Computed values

MoN2F4 (P-1, no. 2); r²SCAN+U+rVV10; single-crystal elastic constant C44: 1.7 GPa; single-crystal elastic constant C55: 4.5 GPa; single-crystal elastic constant C66: 14.0 GPa; single-crystal elastic constant C14: 0.2 GPa; single-crystal elastic constant C15: 0.2 GPa; single-crystal elastic constant C16: 1.6 GPa
BiCdS2Br (C2/m); r2SCAN; single-crystal elastic constant C46: 5.8 GPa
BaZnCoF6 (C2/c, no. 15); r²SCAN+U; single-crystal elastic constant C46: -12.3 GPa
CdSbP (C2, no. 5); r²SCAN+rVV10 and r²SCAN; single-crystal elastic constant C46: 2.4 GPa
C20H22Ag2F12O4S4 (P-1, no. 2); r²SCAN+rVV10; single-crystal elastic constant C11: 25.1 GPa; single-crystal elastic constant C12: 7.0 GPa; single-crystal elastic constant C13: 8.8 GPa; single-crystal elastic constant C22: 17.7 GPa; single-crystal elastic constant C23: 12.5 GPa; single-crystal elastic constant C33: 23.9 GPa
triclinic Mg2B2O5; r2SCAN; single-crystal elastic constant C11: 182 GPa; single-crystal elastic constant C12: 67.3 GPa; single-crystal elastic constant C13: 72.6 GPa; single-crystal elastic constant C22: 304 GPa; single-crystal elastic constant C23: 94.9 GPa; single-crystal elastic constant C33: 277 GPa
BiMoO4 (Pnc2, no. 30); r²SCAN+U and HSE06; single-crystal elastic constant C11: 226 GPa; single-crystal elastic constant C12: 121 GPa; single-crystal elastic constant C13: 58.3 GPa; single-crystal elastic constant C22: 207 GPa; single-crystal elastic constant C23: 79.5 GPa; single-crystal elastic constant C33: 127 GPa
La4RhSe2S (P2/m, no. 10); r²SCAN+rVV10; single-crystal elastic constant C44: 49.6 GPa; single-crystal elastic constant C55: 23.2 GPa; single-crystal elastic constant C66: 35.4 GPa; single-crystal elastic constant C15: 7.2 GPa; single-crystal elastic constant C25: 9.3 GPa; single-crystal elastic constant C35: 5.9 GPa